Computed values

At the PBEsol+DMFT level, orthorhombic Al2Ti in Cmcm (using the MoAl2 cell parameters) shows an electronic heat capacity coefficient γ of 4.656 mJ/(mol K²). At the PBEsol+DMFT level, the (110) surface of Mg2TiAu3 in P4/mmm (6.7 Å film) shows an electronic heat capacity coefficient γ of 18.306 mJ/(mol K²).